formula  symmetry  functional  result
RhLiB  #70  r2SCAN  unit cell volume (48 atoms) 576.0 Å³
PbSn3Se4  Cmmm  optB88-vdW  unit cell volume 452.0 Å³; number of atoms in the cell 16
ordered Sn0.375Ge0.625  #215  GFN1-xTB (tight binding)  unit cell volume 216.8 Å³; number of atoms in the cell 8
Ni3Tc2Hf5Sb5  #5  r2SCAN  unit cell volume 592.5 Å³; number of formula units Z 2
Fe8Ni3TeO18  #143  r²SCAN+U  unit cell volume (Z = 1) 307.8 Å³
Rh2YLi  #225  PBE  unit cell volume 266.1 Å³; number of atoms in the cell 16
bunsenite (nickel monoxide)  -  rVV10  unit cell volume 75.36 Å³; number of formula units Z 4; volume per atom 9.420 Å³
Fe2ScSiC  #63  r2SCAN  unit cell volume (20 atoms) 248.2 Å³